Simulation summary

[RPBE] orthorhombic Hf4Zr2Sn3N4 (Pmm2), (010) facet (remark: on (010), next to Sn): barrier to splitting gaseous H2 in RPBE = 1.28 eV, transition-state energy for splitting H2 in RPBE = 1.28 eV, energy of H2's fragments side by side in RPBE = 0.77 eV